According to r²SCAN+rVV10, Os(0001) on a LiNbO₃(112̄0) substrate has a film–substrate separation of 1.63 Å.

According to HSE, TaZrLaSrO₄N₂ (P2₁, monoclinic) has a cell volume per atom of 13.5 Å³ per atom.

According to r²SCAN, Ni₄HfAs₂ (P4₂/mnm, tetragonal) has a phonon energy at which the cumulative resistivity at 77 K reaches 50% of its total of 12 meV.

At the r²SCAN+rVV10 level, La₈Ge₃SbTe₄ (R3̄m, rhombohedral) shows a Te-5s N(E_F) per eV per Te atom of 0.001 and a Te-5p N(E_F) per eV per Te atom of 0.039.

According to r²SCAN+rVV10, a film of hexagonal Mg(0001) on tetragonal Ti₅Se₄(110) has a work of separation of 0.815 J m⁻², a d_min (film–substrate) of 2.85 Å and a contact potential of 0.236 eV.

According to AM05, NbMoGe2 (Imm2) has a N(E) within ~0.2 eV of E_F of 0.629 states/eV per atom and an average Fermi velocity of 3.024 10⁵ m/s.

At the PET-OMAD-S (machine-learned potential) level, CdPdF₆ (R3̄, rhombohedral) shows a softest optical mode frequency at q = 0 (negative if unstable) of 113.5 1/cm, a directionally averaged lattice thermal conductivity κ_L at 300 K of 2.747 W/(m K), an in-plane (⊥ c) lattice thermal conductivity at 300 K of 2.360 W/(m K), a lattice thermal conductivity κ_L along c at 300 K of 3.520 W/(m K) and a Tr(κ_L)/3 at 300 K with zero isotopic mass variance of 2.752 W/(m K).

According to r²SCAN, CuTh₂P₃O₁₂ (C2/c, monoclinic) has a K_0 of 115 GPa.

According to r²SCAN shifted to the HSE06 gap, Zn₂HgLiF₈ (Cmmm, orthorhombic) has a n (E ∥ a, λ = 589 nm) of 1.30, a n (E ∥ b, λ = 589 nm) of 1.56 and a refractive index n in the crystallographic c direction at λ = 589 nm of 3.58.

At the r²SCAN with HSE06 band edges level, nitrogen at the oxygen position in tetragonal NbYO₄ (I4₁/a, tetragonal) (remark: further charges may be stable) shows an unpaired electron number in the q = +3 state of 0.00, an unpaired electron number in the q = +2 state of 1, an unpaired electron number in the q = +1 state of 0.00 and an unpaired electron number in the q = -1 state of 0.00.

According to DFT-LDA, V₃Te (Pm3̄n, cubic) has a formation energy of -0.23 eV per atom.

At the GGA-PBEsol level, Zn substituting for Al in Ca2AlO4 (I4/mmm) (1 in 5) shows a substitution energy of 6.42 eV.

According to rev-vdW-DF2, Cd₃STe₂ (P3m1, trigonal) has a calculated electronic gap between occupied and empty levels of 0.023 eV.

According to r²SCAN+U, CrLi₅Br₈ (Cmmm, orthorhombic) has a mean onsite force constant of the lithium atoms of 21 N/m, a mean onsite force constant of the chromium atoms of 181 N/m and a mean onsite force constant of the bromine atoms of 59 N/m.

At the r²SCAN shifted to the HSE06 gap level, ZrCrCuS₄ (P2/m, monoclinic) shows a static refractive index n(0) of 3.59, an electronic part of the relative permittivity (ε_el) of 12.9, an index of refraction n for 589 nm light of 3.95, a static electronic birefringence of 0.773, a birefringence at a wavelength of 589 nm of 1.008 and a photon energy hν at the 1 per micron onset of direct absorption of 0.77 eV.

At the r²SCAN+rVV10 level, a film of body-centered cubic Mo(110) on rutile-type IrO₂(100), coincidence cell 2 shows a work of separation of 5.10 J m⁻², a d_min (film–substrate) of 2.03 Å and a contact potential of -1.51 eV.